Simulation summary

According to HSE06, B 1s in wurtzite BP (P63mc) has a binding energy with respect to the top of the valence band of 187.80 eV.
According to HSE06, S 2p3/2 in Ga2TeS4 (I4/m) has a binding energy with respect to the top of the valence band of 160.68 eV.
At the r2SCAN level, O 1s in thortveitite-type In2Si2O7 (reference: IrO2, in space group 136) shows a binding energy with respect to the top of the valence band of 528.69 eV, a core-level shift of -1.31 eV, a ΔBE (initial-state contribution) of -3.72 eV and a final-state contribution to the CLS of 2.41 eV.
At the r2SCAN level, Sn 3d in Mg2SnSiP4 (I-4) (reference: white tin, in space group 141) shows a binding energy with respect to the top of the valence band of 485.11 eV, a core-level shift of 0.21 eV, a ΔBE (initial-state contribution) of -0.54 eV and a final-state contribution to the CLS of 0.76 eV.
At the r2SCAN level, O 1s in SrIn2O4 (Pnma) (reference: IrO2, in space group 136) shows a binding energy with respect to the top of the valence band of 527.69 eV, a core-level shift of -2.31 eV, a ΔBE (initial-state contribution) of -3.65 eV and a final-state contribution to the CLS of 1.34 eV.
At the r2SCAN level, the In 3d core level of In7AlSb8 (F-43m) (reference: indium, in space group 139) shows a binding energy with respect to the top of the valence band of 444.10 eV, a core-level shift of 0.20 eV, a ΔBE (initial-state contribution) of -0.20 eV and a final-state contribution to the CLS of 0.40 eV.
According to r2SCAN, the O 1s core level of AsPO4 (Pnma) (reference: IrO2, in space group 136) has a binding energy with respect to the top of the valence band of 529.47 eV, a core-level shift of -0.53 eV, a ΔBE (initial-state contribution) of -3.02 eV and a final-state contribution to the CLS of 2.49 eV.
According to HSE06, In 3d5/2 in KInP2S7 (C2) has a binding energy with respect to the top of the valence band of 440.90 eV.